Simulation summary

Compound	Symmetry	Theory	Unit-cell volume (16 atoms) [Å³]
F5NaPb2	I4/mmm, #139	r2SCAN+rVV10	261.2